{"compound": "Ge2AsP3", "space_group": "Pnma, No. 62", "method": "r²SCAN", "magnetic moment [μB/atom]": 0.00}
{"compound": "CsCr5Te2S6", "space_group": "C2/m, No. 12", "method": "PBE", "formation energy per atom [eV/atom]": -0.70}
{"compound": "Hg2SnCl6", "space_group": "C2/m, No. 12", "method": "r²SCAN+rVV10", "crystal density [g/cm^3]": 4.64, "atomization energy per atom [eV/atom]": 2.40}
{"compound": "CdZnSSe", "space_group": "Pmm2", "method": "PBE", "B0 [GPa]": 55}
{"compound": "Ni3Pd3Ge2Sb", "space_group": "P-62m, No. 189", "method": "the learned potential PET-OMATPES, at its own relaxed structure and not DFT's", "volume after relaxation with a machine learning potential [Å^3/atom]": 14.29, "MLIP formation energy (MLIP-relaxed structures) [eV/atom]": -0.312, "energy relative to competing phases from a machine-learning potential at its own optimized geometries [meV per atom]": 89}
{"compound": "DyMgPb", "space_group": "I4/mmm, No. 139", "method": "PET-OMat", "isochore slope dP/dT at 300 K computed with a machine-learned force field [MPa/K]": 2.23}
{"compound": "ScAlO3", "space_group": "R3c, No. 161", "method": "PBE", "hole conductivity effective mass (directional harmonic mean) [m₀]": 1.109, "Hill shear modulus [GPa]": 98.44, "Hill Young's modulus EH [GPa]": 249.5, "C11 [GPa]": 363.2, "C12 [GPa]": 163.7, "expt.": "ScAlO3 (perovskite, Pnma): shear modulus = 140 GPa (isotropic aggregate value)"}
{"compound": "LiLa(CO3)2", "space_group": "C2/c, No. 15", "method": "r²SCAN+rVV10", "formation energy per atom [eV/atom]": -2.38}
{"compound": "K2CrS2", "space_group": "Ibam, No. 72", "method": "PBE", "crystal density [g/cm^3]": 2.41, "E_compound − E_competing phases [meV per atom]": 72, "atomization energy per atom [eV/atom]": 3.28}
{"compound": "antifluorite Li2S", "space_group": "Fm-3m", "method": "mBJ", "me* [m₀]": 0.44}
{"compound": "Li2CrO4", "space_group": "Fd-3m, No. 227", "method": "r²SCAN", "Fröhlich polaron coupling constant αe of conduction-band electrons": 4.20, "large electron polaron binding energy [meV]": 322.8, "Fröhlich hole–LO-phonon coupling constant α": 3.68, "hole Fröhlich polaron binding energy E_pol [meV]": 280.6, "clamped-ion dielectric constant ε∞ for polaron modeling": 3.58, "ε_static (polaron model input)": 12.3}
{"compound": "Hg2Si5O12", "space_group": "P-4", "method": "PBE", "crystal density [g/cm^3]": 1.96, "E_compound − E_competing phases [meV per atom]": 45, "atomization energy per atom [eV/atom]": 5.41}
{"compound": "K3SbSe3", "space_group": "R3c, No. 161", "method": "HSE06", "calculated smallest direct gap [eV]": 3.09}
{"compound": "AlB2-type ScB2", "space_group": "P6/mmm, No. 191", "system": "+1.5% shear strain between [11-20] and [0001]", "method": "PBEsol", "electronic DOS in a window of about ±0.2 eV centered on the Fermi energy [states/eV per atom]": 0.307, "⟨vF⟩ [10⁵ m/s]": 6.067, "ħω_p (directional average) [eV]": 5.659, "ρ × λ (directional average) [10⁻¹⁶ Ω m²]": 9.736, "strain energy per atom [meV per atom]": 1.332, "shearing stress (τ) [GPa]": 2.921}
{"compound": "HgAl2S4", "space_group": "Fd-3m", "method": "r²SCAN", "flatness of the minimum-surface-energy crystal shape": 1, "crystal elongation from the Wulff construction": 1}
{"compound": "ScBeSi", "space_group": "P-6m2, No. 187", "method": "PBE", "crystal density [g/cm^3]": 3.01, "E_compound − E_competing phases [meV per atom]": -26, "atomization energy per atom [eV/atom]": 4.74, "electronic density of states at the Fermi level N(EF) [per eV per atom]": 0.40}
{"compound": "Ag2InAlSe4", "space_group": "Pc, No. 7", "method": "r²SCAN+rVV10", "formation energy per atom [eV/atom]": -0.60}
{"compound": "blue gold (AuIn2)", "method": "PBEsol", "a [Å]": 6.545, "crystal density [g/cm^3]": 10.11, "mean distance to the closest neighbouring atom [Å]": 2.834, "expt.": "a = 6.5 Å (C1 (fluorite or antifluorite type)), density = 10.3 g/cm³"}
{"compound": "HfTi2C3", "space_group": "P-3m1, No. 164", "method": "PBEsol", "resistivity ρ at 300 K [μΩ cm]": 13.9}
{"compound": "Li2BaGe", "space_group": "Pmmn, No. 59", "method": "r²SCAN+rVV10", "magnetic moment [μB/atom]": 0.00}
{"compound": "TlInS2-II", "method": "PBEsol", "remark": "without LO-TO splitting", "highest optical phonon frequency at Γ [1/cm]": 268}
{"compound": "ThCo2B2C", "space_group": "I4/mmm, No. 139", "method": "PBEsol", "resistivity ρ at 300 K [μΩ cm]": 20.6}
{"compound": "SrCoSn3", "space_group": "I4mm, No. 107", "method": "PBEsol with the coupling to phonons", "Sommerfeld constant γ [mJ/(mol K²)]": 7.17}
{"compound": "zinc-blende AlP", "space_group": "F-43m", "system": "at 1 GPa", "method": "LDA", "volume [Å^3/atom]": 19.8}